First-principles data

- ZnAu2Pt (space group P4mm): r²SCAN mean Bader basin volume (Pt) 17.6 Å³, mean Bader basin volume (Au) 17.8 Å³, mean Bader basin volume (Zn) 10.4 Å³
- UOBr2 (space group Cm): r2SCAN+rVV10 mean Bader basin volume (U) 17.7 Å³, mean Bader basin volume (O) 11.3 Å³, mean Bader basin volume (Br) 32.9 Å³
- LiBS2O8 (space group Pc): r²SCAN mean Bader basin volume (Li) 3.3 Å³, mean Bader basin volume (B) 1.1 Å³, mean Bader basin volume (S) 3.5 Å³, mean Bader basin volume (O) 16.4 Å³
- Al4NiTb (space group Cmcm): r²SCAN mean Bader basin volume (Tb) 17.5 Å³, mean Bader basin volume (Ni) 27.6 Å³, mean Bader basin volume (Al) 14.3 Å³
- Zn2Pd8Zr (space group C2/m): r²SCAN mean Bader basin volume (Zr) 12.3 Å³, mean Bader basin volume (Pd) 16.4 Å³, mean Bader basin volume (Zn) 11.5 Å³
- Al3Cu12Si (space group P4/mmm): r²SCAN mean Bader basin volume (Cu) 13.0 Å³, mean Bader basin volume (Al) 7.2 Å³, mean Bader basin volume (Si) 13.4 Å³
- Zn5Ni2CoMg2 (space group P4/mbm): r²SCAN mean Bader basin volume (Mg) 5.9 Å³, mean Bader basin volume (Co) 15.2 Å³, mean Bader basin volume (Ni) 16.6 Å³, mean Bader basin volume (Zn) 16.0 Å³
- HfZr2Pt9 (space group P4/mmm): r²SCAN mean Bader basin volume (Hf) 11.4 Å³, mean Bader basin volume (Zr) 11.4 Å³, mean Bader basin volume (Pt) 17.8 Å³
- GaRh5Ti2B2 (space group P4/mbm): r²SCAN mean Bader basin volume (Ti) 9.8 Å³, mean Bader basin volume (Rh) 16.1 Å³, mean Bader basin volume (Ga) 11.4 Å³, mean Bader basin volume (B) 7.1 Å³
- La4O4ICl3 (space group P4mm): r2SCAN+rVV10 mean Bader basin volume (La) 19.3 Å³, mean Bader basin volume (O) 12.9 Å³, mean Bader basin volume (I) 41.5 Å³, mean Bader basin volume (Cl) 27.3 Å³
- ZnLi2S2 (space group P3m1): r²SCAN mean Bader basin volume (Li) 3.6 Å³, mean Bader basin volume (Zn) 13.3 Å³, mean Bader basin volume (S) 31.1 Å³
- ULa2Na3S6 (space group C2/m): r²SCAN mean Bader basin volume (Na) 9.8 Å³, mean Bader basin volume (La) 21.1 Å³, mean Bader basin volume (U) 21.6 Å³, mean Bader basin volume (S) 34.7 Å³
- FeI2F2 (space group Cmmm): r2SCAN+U+rVV10 mean Bader basin volume (Fe) 10.4 Å³, mean Bader basin volume (I) 35.2 Å³, mean Bader basin volume (F) 14.9 Å³
- Ag6BaO4 (space group Pnna): r²SCAN mean Bader basin volume (Ag) 19.9 Å³, mean Bader basin volume (Ba) 23.3 Å³, mean Bader basin volume (O) 12.6 Å³
- PtOCl3 (space group P2/c): r2SCAN+rVV10 mean Bader basin volume (Pt) 14.5 Å³, mean Bader basin volume (O) 13.2 Å³, mean Bader basin volume (Cl) 27.1 Å³
- Ir5Ce2B4 (space group Fmmm): r²SCAN mean Bader basin volume (Ce) 18.3 Å³, mean Bader basin volume (Ir) 17.6 Å³, mean Bader basin volume (B) 7.7 Å³
- AlNi5Sb (space group P4/mmm): r²SCAN mean Bader basin volume (Ni) 13.0 Å³, mean Bader basin volume (Al) 5.0 Å³, mean Bader basin volume (Sb) 19.9 Å³
- LiPdGa (space group P-3m1): r²SCAN mean Bader basin volume (Li) 3.3 Å³, mean Bader basin volume (Pd) 22.3 Å³, mean Bader basin volume (Ga) 16.4 Å³
- NaSi2N3 (space group Cmc21): r²SCAN mean Bader basin volume (Na) 7.8 Å³, mean Bader basin volume (Si) 3.2 Å³, mean Bader basin volume (N) 16.4 Å³
- PdRhLaSb2 (space group P4/nmm): r²SCAN mean Bader basin volume (La) 22.9 Å³, mean Bader basin volume (Rh) 21.1 Å³, mean Bader basin volume (Pd) 20.9 Å³, mean Bader basin volume (Sb) 23.3 Å³
- NaZr2(PO4)3 (space group R-3c): r²SCAN mean Bader basin volume (Na) 10.0 Å³, mean Bader basin volume (Zr) 10.0 Å³, mean Bader basin volume (P) 2.8 Å³, mean Bader basin volume (O) 17.4 Å³
- niobium(V) fluoride (space group Pnma): r2SCAN+rVV10 mean Bader basin volume (Nb) 8.8 Å³, mean Bader basin volume (F) 15.2 Å³
- Y3Ag2Al4 (space group C2/m): r²SCAN mean Bader basin volume (Y) 16.6 Å³, mean Bader basin volume (Ag) 29.3 Å³, mean Bader basin volume (Al) 21.3 Å³
- scandium monogermanide (space group I41/amd): r²SCAN mean Bader basin volume (Sc) 11.9 Å³, mean Bader basin volume (Ge) 26.2 Å³